SnONH (C2/m) by r2SCAN+rVV10 => r2SCAN full-QHA average linear CTE at 300 K 7.1 ppm/°C, fraction of the positive contribution to thermal expansion canceled by modes with negative Grüneisen parameters at 300 K (r2SCAN) 3 %, minimum eigenvalue of the thermal expansion tensor at T = 300 K calculated with r2SCAN 4.3 ppm/°C, maximum coefficient of linear thermal expansion in any direction at 300 K (r2SCAN) 11.4 ppm/°C
magnesium silicon arsenide (Pna2₁) by r2SCAN meta-GGA => r2SCAN full-QHA average linear CTE at 300 K 5.4 ppm/°C, fraction of the positive contribution to thermal expansion canceled by modes with negative Grüneisen parameters at 300 K (r2SCAN) 20 %, minimum eigenvalue of the thermal expansion tensor at T = 300 K calculated with r2SCAN 3.4 ppm/°C, maximum coefficient of linear thermal expansion in any direction at 300 K (r2SCAN) 9.1 ppm/°C, thermal expansion coefficient along the axis of lowest expansion at 300 K calculated with r2SCAN 3.4 ppm/°C